Calculated properties

crystal & symmetry & system & functional & remark & result \\
\hline
rhombohedral LaBiAl2O6(01-12) slab & R3, #146 & - & r²SCAN & - & surface energy σ 1.32 J/m² \\
orthorhombic InGaAlSb3 & Imm2, #44 & Ga-site Si, in the growth limit that most favours this defect & r²SCAN+rVV10 with HSE06 band edges & - & defect formation energy at mid-gap 0.84 eV \\
monoclinic ZrTaPt4 & C2/m, #12 & - & r²SCAN & - & atomic volume 16.8 Å3/atom \\
O0.6La0.2Al0.2 glass & - & - & r²SCAN+rVV10 & a learned potential made the glass; this method failed its lab check; its conductivities tend to be low & Allen–Feldman thermal conductivity κAF at T = 100 K 0.392 W/mK; Allen–Feldman thermal conductivity κAF at T = 150 K 0.541 W/mK; Allen–Feldman thermal conductivity κAF at T = 200 K 0.647 W/mK; Allen–Feldman thermal conductivity κAF at T = 250 K 0.721 W/mK; Allen–Feldman thermal conductivity κAF at T = 400 K 0.837 W/mK; Allen–Feldman thermal conductivity κAF at T = 500 K 0.873 W/mK \\
monoclinic V3Sb2 & C2/m, #12 & - & r²SCAN & - & V 3d PDOS per atom integrated over occupied states 4.0; V 3d-band center vs. EF (occupied states) -1.82 eV; Sb 5s PDOS per atom integrated over occupied states 1.6; Sb 5s-band center vs. EF (occupied states) -10.29 eV; Sb 5p PDOS per atom integrated over occupied states 3.7; Sb 5p-band center vs. EF (occupied states) -3.73 eV \\
orthorhombic SrSn2Se3 & Immm, #71 & uniaxially strained by +1.2% along [010] & PET-OMAD-S (machine-learned potential) & - & atomic volume 28.0 Å3/atom \\
MnTi2GeO6 & R3 & - & r²SCAN+U & - & spacing between the uppermost valence band and the next one of like spin 0.36 eV \\
monoclinic Ag2SiS3 & Cc, #9 & uniaxially strained by -2% along [010] & GGA-PBEsol & - & calculated energy band gap 1.23 eV \\
triclinic C13H9BCl3N & P-1, #2 & - & r²SCAN+rVV10 & - & Pugh's ductility index (B/G) 2.78; P-wave velocity VP 3.41 km s⁻¹; shear-wave speed cs 1.68 km s⁻¹; mean sound speed 1.89 km s⁻¹; Debye temperature θD 252 K; minimal lattice thermal conductivity (k_min) 0.76 W/mK \\
Mo2O3 & R-3c & +1.5% uniaxial strain along [11-20] & PET-MAD-S 1.6 (machine-learned potential) & - & atomic volume 10.5 Å3/atom \\
scheelite-type strontium molybdate & I41/a, #88 & at p = 12 GPa & vdW-DF2 & - & electron band mass 2.82 m_0 \\
red lead (Pb3O4) & - & (100) slab, terminated by Pb (out of PbO2), with 2 O (out of PbO2) and Pb beneath, from the bulk band edges & HSE & - & surface IP 5.24 eV \\